rSCAN gives RbCdSbBr2Cl4 (space group C2) (remark: doubtful: it includes the strain energy of another functional's geometry) a RbCdSbCl₆–RbCdSbBr₆ mixing energy (P312 endmembers as reference) of -1.425 meV atom⁻¹.